| compound | symmetry | method | remark | result |
|---|---|---|---|---|
| TaRuCoZn intermetallic | F-43m | LDA | - | volume of the unit cell 210.4 Å³; number of formula units Z 4 |
| Hf3Pt2NiAl3 intermetallic | P-62m | OFR2 | - | conventional cell volume 148.2 Å³; number of atoms in the cell 9; volume per atom 16.47 Å³ |
| Ga3PAsSb | Imm2 | PET-OMat-S (machine-learned potential) | - | unit cell volume (Z = 2) 297.2 Å³ |
| hafnium niobium titanium nitride (HfNb2Ti3N6) | P312 | MACE-MPA-0 (machine-learned potential) | - | conventional cell volume 127.6 Å³; number of formula units Z 1; volume per atom 10.63 Å³ |
| cadmium mercury telluride (Cd3HgTe4) | Amm2 | r2SCAN | - | unit cell volume (16 atoms) 595.6 Å³ |
| RbIn intermetallic | Fd-3m | r2SCAN | - | conventional cell volume (16 atoms) 564.6 Å³ |
| Cs2CaMgAg2S4 | C222 | SevenNet-0+D3(BJ) (machine-learned potential) | - | cell volume V (Z = 2) 564.2 Å³; volume per atom 28.21 Å³ |
| Ba26MgO27 | Fm-3m | r²SCAN0 | - | unit cell volume 4447 Å³; number of atoms in the cell 216 |
| HoPdGa | Pnma | r2SCAN | - | unit cell volume (Z = 4) 230.3 Å³; volume per atom 19.19 Å³ |
| MnS | P63/mmc | revPBE | not the ground state; doubtful: it relaxed to a cell whose proportions differ from the given one's by over 8% | volume of the conventional unit cell 69.40 Å³; number of atoms in the cell 4 |
| Ta6CrOsRu4 intermetallic | Immm | r2SCAN | - | conventional cell volume (Z = 2) 373.0 Å³ |
| tungsten carbide (W3C) | Pnma | LDA | - | unit cell volume (Z = 4) 202.7 Å³ |
| LiMn3O6 | I41/amd | r2SCAN | - | unit cell volume 815.2 Å³; number of formula units Z 8; volume per atom 10.19 Å³ |
| BaHg intermetallic | Pm-3m | PBE | - | unit cell volume (2 atoms) 74.69 Å³; volume per atom 37.34 Å³ |
| Zr3Cu | Pm-3m | r2SCAN | - | conventional cell volume (Z = 1) 79.62 Å³ |
| LiSbO2 | C2/c | r²SCAN+rVV10 | - | volume of the conventional unit cell 450.9 Å³; number of formula units Z 8 |
| C10H11NO8Zn | P21 | r²SCAN+rVV10 | - | unit-cell volume 531.3 Å³; number of atoms in the cell 62; volume per atom 8.570 Å³ |
| magnesium zinc oxide (Mg2Zn5O7) | Cm | PBEsol | - | volume of the conventional unit cell 331.7 Å³; number of formula units Z 2; volume per atom 11.85 Å³ |
| vacancy-ordered double perovskite Rb2PdCl6 | Fm-3m | WC | - | unit-cell volume (Z = 4) 954.4 Å³; volume per atom 26.51 Å³ |
| Pb2SeTe | P3m1 | WC | - | volume of the unit cell (4 atoms) 154.0 Å³ |
| BaCaAg2Au2 intermetallic | P-3m1 | r2SCAN | - | cell volume 154.4 Å³; number of formula units Z 1; volume per atom 25.74 Å³ |
| Li2SO | P63mc | MACE-MPA-0 (machine-learned potential) | - | cell volume 100.5 Å³; number of atoms in the cell 8 |
| gold indium antimonide (Au2In2Sb) | P-3m1 | r²SCAN+rVV10 | - | conventional cell volume 118.2 Å³; number of atoms in the cell 5 |
| Mn3FeGe2F12 | C2 | r²SCAN+rVV10 | - | unit cell volume 489.9 Å³; number of atoms in the cell 36 |